| Formula | Space group | Case | Theory | Remark | Result |
|---|---|---|---|---|---|
| NaAgZn₂Cl₆ | C2/c, no. 15 | - | r2SCAN+rVV10 | - | Vzz at the Zn nucleus -3.33 ×10²¹ V/m²; EFG asymmetry parameter η at the Zn site 0.71; magnitude of the Zn quadrupole coupling constant 9.83 MHz; frequency of the uppermost Zn NQR line 2.73 MHz |
| C₁₁H₁₇N₅O | P1̄, no. 2 | - | HSE | - | calculated VBM–CBM gap 6.2 eV |
| Al₄Sb₃As | P4̄3m, no. 215 | Asᵢ defect | r2SCAN+rVV10 with HSE06 band edges | further charges may be stable | (+/-) defect level above the top of the valence band 0.68 eV; (+/-) defect level below the bottom of the conduction band 0.74 eV |
| monoclinic HfO₂ | - | Rh_{Hf} defect, sublattice concentration 1/8 | GGA-PBEsol | doubtful: two programs disagree under PBEsol | substitution energy E_sub 9.7 eV |
| In₂Ga₄Al | Cmmm, no. 65 | - | r²SCAN | - | imaginary part of the dielectric constant due to interband transitions at 3 eV 4.9; imaginary part of the dielectric constant due to interband transitions at 5 eV 0.90 |
| Ba₂Si₅N₈ | Pmn2₁, no. 31 | hole carriers | HSE06 + spin-orbit coupling | - | absolute Seebeck coefficient S(T = 300 K) at doping level N = 1e+18 cm⁻³ 675 uV/K; absolute Seebeck coefficient S(T = 300 K) at doping level N = 1e+19 cm⁻³ 477 uV/K; absolute Seebeck coefficient S(T = 300 K) at doping level N = 1e+20 cm⁻³ 281 uV/K; absolute Seebeck coefficient S(T = 300 K) at doping level N = 1e+21 cm⁻³ 101 uV/K |
| TiAl₅ | P6₃22, no. 182 | - | r²SCAN | - | average Bader charge of Ti 0.90 e; average Bader charge of Al -0.18 e |
| CsAgHfTe3 | P21/m | Sr on Ag's site | HSE | - | (+/0) defect level above the top of the valence band 0.73 eV; (+/0) defect level below the bottom of the conduction band 0.05 eV |